First-principles data

We ran DFT-PBE on WTiV2O8 (Pm) (remark: another spin order may be lower) and found that its total magnetization per formula unit is 3.17 μ_B. When Cl6I3Sb (Pmmn) is calculated with HSEsol, the magnetic moment is 0.00 μB per formula unit. When FOV (P41212) is calculated with DFT (LDA), the net magnetic moment is 2.00 μB per formula unit. When GaNi4Zn3 (P4/mmm) is calculated with DFT (r2SCAN), the total magnetic moment per formula unit is 0.00 μB.